compound & symmetry & case & functional & remark & result \\
\hline
KMoCl6 & C2/c & - & r2SCAN+U+rVV10 & - & net magnetic moment μ 0.00 μ_B/atom \\
LaPt2AuSi & P4/nmm & - & r²SCAN & - & spectral reflectance R(λ) at 450 nm 43 %; spectral reflectance R(λ) at 550 nm 38 %; spectral reflectance R(λ) at 633 nm 43 %; spectral reflectance R(λ) at 650 nm 46 % \\
Ta3Ga electrode on a-ZrO2 & - & - & r2SCAN with HSE06 band edges & a learned potential made the glass; doubtful & hole barrier height 3.925 eV \\
SrYPt2 & Pmn2_1 & - & r²SCAN & - & average Bader volume of Sr 19.2 Å^3; average Bader volume of Y 15.4 Å^3; average Bader volume of Pt 31.1 Å^3 \\
Na4Li3Ba8AgTe8F8 & P-42m & K substituting for Ba & the study of a defect (r2SCAN+rVV10, against HSE06's band edges, with one trapped carrier's self-interaction removed) & - & ΔHf of the defect at EF = E_VBM + Eg/2 in its most favorable growth limit -0.31 eV \\
NaBa4Ru3O12 & P6_3mc & - & r²SCAN & - & distance to the convex hull 0.0 meV atom⁻¹; cohesive energy 5.25 eV/atom; ρ 6.31 g/cm³ \\
Mn4GaSe8 & F-43m & - & r²SCAN & - & Js 0.61 T; Fermi-level spin polarization 94 % \\
ordered Mg0.25Hg0.75Se & P-43m & F substituting for Se & HSE06 & - & transition level ε(+1/0) measured from the VBM 0.77 eV; transition level ε(+1/0) measured down from the CBM 0.00 eV \\
NaBrO2·3H2O & P-1 & holes & HSE06+SOC & The holes are so heavy that they may hop rather than move in bands, which the calculation assumes & highest power factor normalised by the relaxation time at room temperature 5.5 ×10¹⁰ W/(m K² s); highest power factor normalised by the relaxation time at 600 K 5.5 ×10¹⁰ W/(m K² s); highest power factor normalised by the relaxation time at 900 K 5.3 ×10¹⁰ W/(m K² s) \\
AsP3 & Cm & - & r2SCAN+rVV10 & - & incompressibility 34 GPa \\
Ca3Cu7Zn2 & C2/m & - & r²SCAN & - & DOS within ~0.4 eV of EF 0.450 states/eV per atom \\
SrAgP(10-10) on a ScNiSb(100) substrate & - & - & r2SCAN+rVV10 with HSE06 band edges & - & valence band offset ΔEv (positive if lower in ScNiSb) -0.122 eV; conduction band offset ΔEc (positive if lower in ScNiSb) 0.461 eV \\
matlockite-type SrClF & P4/nmm & F interstitial & r2SCAN with HSE06 band edges & further charges may be stable & photoluminescence linewidth at room temperature for recombination of a conduction-band electron with the defect in charge state 0 0.67 eV \\
Sc3Cu4Zn2 & C2/m & - & r²SCAN & - & Sc 3d PDOS at EF (states/eV/Sc atom) 1.17; Cu 3d PDOS at EF (states/eV/Cu atom) 0.10; Zn 3d PDOS at EF (states/eV/Zn atom) 0.014 \\
Ti2Ta6W & P-3m1 & - & r²SCAN & - & color coordinate L* 73; a* (CIELAB colour) 8; b* (CIELAB color) 0.00; CIELAB chroma C* 8 \\
ordered Mg0.5Cd0.5Te & Pm & - & r2SCAN+rVV10 & - & average Bader volume of Mg 7.3 Å^3; average Bader volume of Cd 24.2 Å^3; average Bader volume of Te 52.5 Å^3 \\
(10-11) C14 Laves phase SmRu2 surface & - & terminated by a half-occupied layer of Ru over SmRu & r²SCAN & - & shift of the outer Ru atoms toward the vacuum, relative to the slab midplane -0.33 Å \\
NaUGeO5 & C2/c & - & HSE06 & - & calculated E_gap 3.91 eV \\
ZnSb2O6 & P4_2/mnm & - & vdW-DF3-opt2 & - & E_form -1.54 eV/atom \\
ordered ZnSe0.8S0.2 & R3m & - & ensemble Monte Carlo (on r2SCAN's valleys corrected by HSE06) & - & average electron velocity over the first 50 nm at 100 kV/cm 3.01 10⁷ cm/s; electron vd (100 kV/cm) 1.00 10⁷ cm/s \\
Co3PtN & Pm-3m & - & r²SCAN & - & cell volume per atom 10.9 Å^3/atom \\
Ag2BaGeS4(110) with a PdCu3(110) overlayer & - & - & r2SCAN+rVV10 & - & shortest film–substrate distance 2.33 Å; potential step due to the interface dipole 0.63 eV \\
(110) Ti3Mo surface & Imma & 9.0 Å film & optB88-vdW & - & DOS within ~0.2 eV of EF 1.478 states/eV per atom \\
FeNiPt & Cc & - & r²SCAN & - & Vzz(Fe) 2.15 ×10²¹ V/m²; EFG asymmetry (Fe) 0.74; Vzz(Ni) 3.29 ×10²¹ V/m²; EFG asymmetry (Ni) 0.25; magnitude of e²qQ/h at the Ni site 12.9 MHz; highest-frequency Ni NQR line 6.50 MHz \\